Calculated properties

Crystal & Symmetry & Theory & Formation energy [eV/atom] \\
\hline
LiAsTe$_{2}$ & Cc, no. 9 & r²SCAN & -0.4 \\
Mg$_{6}$SiGe$_{2}$ & Immm, no. 71 & PBE & -0.2 \\
tetragonal CsAuCl$_{3}$ perovskite & - & HSEsol & -1.1 \\
TiRuAl & I4mm, no. 107 & PBE & -0.6 \\
BaSbCl & P4/nmm & r²SCAN & -1.9 \\
Cs2Pb2S3 & R-3m & r²SCAN & -0.9 \\
BaB$_{2}$Se$_{4}$ & I422, no. 97 & PBE & -0.7 \\
AgGaSiS$_{4}$ & I-4, no. 82 & HSEsol & -0.7 \\
In$_{2}$AlN$_{3}$ & P-3m1, no. 164 & LDA & -0.4 \\
TlScS2 & P-3m1 & r2SCAN+rVV10 & -1.6 \\
TaH (tantalum monohydride) & Cccm, no. 66 & r²SCAN & -0.2 \\
Pd$_{2}$Cd$_{3}$ & P-3m1, no. 164 & MS2 & -0.3 \\
BaMgSi$_{2}$O$_{6}$ & I4/m, no. 87 & r²SCAN & -3.1 \\
NiRuCu$_{2}$ & I4/mmm, no. 139 & PBEsol & 0.3 \\
BaAl2Ge2 & P-3m1 & r²SCAN & -0.5 \\
K$_{2}$Ni$_{3}$S$_{4}$ & Fddd, no. 70 & r2SCAN+rVV10 & -0.9 \\